Simulation summary

Calculations on PtNiTl$_4$Br$_8$ (I4/mmm) with HSE06 yield a volume of the conventional unit cell (28 atoms) of 1005 Å³.
Calculations on Al$_2$ZnSiO$_6$ (P4/mmm) with PBEsol yield a volume of the conventional unit cell of 95.87 Å³ and a number of formula units Z of 1.
With PBE+D3(BJ), we obtain for MoN (I4/mmm) a volume of the conventional unit cell of 91.03 Å³ and a number of atoms in the cell of 8.
Calculations on ordered PbSe$_{0.5}$S$_{0.5}$ (P4/mmm) with SCAN yield a volume of the conventional unit cell of 111.5 Å³, a number of atoms in the cell of 4 and a volume per atom of 27.88 Å³.
With BLYP, we obtain for PbCuAsS3 (Pmn21) a volume of the conventional unit cell of 646.8 Å³ and a number of atoms in the cell of 24.
Calculations on ordered PbZr$_{0.5}$Ti$_{0.5}$O$_3$ (P4mm) with r2SCAN yield a volume of the conventional unit cell (10 atoms) of 137.9 Å³.
With MACE-MPA-0 (machine-learned potential), we obtain for Ag$_3$LaBa$_2$O$_7$ (Pmmm) a volume of the conventional unit cell of 213.2 Å³, a number of atoms in the cell of 13 and a volume per atom of 16.40 Å³.
With optB86b-vdW, we obtain for SnZr$_4$C$_2$Se (P$\bar{6}$m2) a volume of the conventional unit cell of 137.2 Å³ and a number of atoms in the cell of 8.
Calculations on ordered Hg$_{0.5}$Zn$_{0.5}$S (P$\bar{3}$m1) with PET-OMAD-S+D3(BJ) (machine-learned potential) yield a volume of the conventional unit cell (8 atoms) of 169.5 Å³.
Calculations on Heusler InNi$_2$Mg (Fm$\bar{3}$m) with MACE-MPA-0 (machine-learned potential) yield a volume of the conventional unit cell of 237.5 Å³ and a number of atoms in the cell of 16.
With PET-OMAD-S (machine-learned potential), we obtain for AlCuPt$_2$ (P4/mmm) a volume of the conventional unit cell of 54.38 Å³, a number of formula units Z of 1 and a volume per atom of 13.60 Å³.
With r2SCAN, we obtain for Sr2Fe2O5 (P4/mmm) a volume of the conventional unit cell (9 atoms) of 113.7 Å³.
Calculations on WNaRb$_2$F$_6$ (Fm$\bar{3}$m) with r2SCAN+U yield a volume of the conventional unit cell (Z = 4) of 643.2 Å³ and a volume per atom of 16.08 Å³.
Calculations on GaAgLa$_2$ (Fm$\bar{3}$m) with PBEsol yield a volume of the conventional unit cell of 419.2 Å³ and a number of atoms in the cell of 16.
Calculations on TaTlS$_3$ (Pnma) with r2SCAN yield a volume of the conventional unit cell of 475.2 Å³ and a number of formula units Z of 4.
With WC, we obtain for ordered HgS$_{0.5}$Te$_{0.5}$ (Pmc2$_1$) a volume of the conventional unit cell (8 atoms) of 239.4 Å³.
With r2SCAN, we obtain for MgSeO$_4$·3H$_2$O (P2$_1$3) a volume of the conventional unit cell of 577.8 Å³ and a number of formula units Z of 4.
Calculations on K3NiPd2F9 (P-3m1) with r2SCAN+U yield a volume of the conventional unit cell (Z = 1) of 218.8 Å³.
With PBEsol, we obtain for Ir$_5$Ta$_4$P$_5$ (I$\bar{4}$) a volume of the conventional unit cell of 493.8 Å³ and a number of atoms in the cell of 28.
Calculations on LuK$_3$Br$_6$ (R3) with r2SCAN yield a volume of the conventional unit cell (hexagonal axes, Z = 3) of 1122 Å³.
Calculations on SnHf$_2$Ca$_2$Cl$_5$ (Immm) with PBE yield a volume of the conventional unit cell (Z = 2) of 497.3 Å³.
With HSE06, we obtain for Mo$_2$AlCsO$_8$ (P$\bar{3}$m1) a volume of the conventional unit cell (12 atoms) of 223.8 Å³.
Calculations on Sn$_2$Cu$_2$Ba (C2/m) with r2SCAN yield a volume of the conventional unit cell of 244.7 Å³, a number of atoms in the cell of 10 and a volume per atom of 24.47 Å³.
With r2SCAN+rVV10, we obtain for PdLaH$_4$ (P$\bar{6}$) a volume of the conventional unit cell (6 atoms) of 72.12 Å³.